crystal, functional, result
tetragonal pentatantalum trisilicide, DFT (r2SCAN), plasma energy (a) 4.0 eV; plasma energy (c) 4.1 eV
Heusler Cu2InSc, DFT (r2SCAN), plasma energy 5.0 eV; root mean square Fermi speed 0.63 ×10⁶ m/s; coupling weighted logarithmic mean phonon energy 14 meV; coupling weighted root mean square phonon energy 17 meV; lambda times mean square phonon energy 85 meV²; phonon energy below which half of lambda lies 13 meV